Computed values

SnGeMoO6 (P42nm) / DFT (r2SCAN) / spacing between the uppermost valence band and the next one of like spin 0.00 eV
orthorhombic Ag2InS4Sb(010) surface (Pmn21), Ag2S2 termination above Sb, from the bulk band edges / hybrid DFT (HSE06) / valence band maximum below the vacuum level 6.27 eV
tetragonal BH4Na (P42/nmc) / PBE0 / shear modulus of a randomly oriented polycrystal 10.5 GPa / isotropic Young's modulus 26.8 GPa / effective isotropic Poisson ratio 0.278
tetragonal HoIrSi3 (I4mm) / DFT (r2SCAN) / product of resistivity and electron mean free path along the least favourable axis 21.1 ×10⁻¹⁶ Ω m²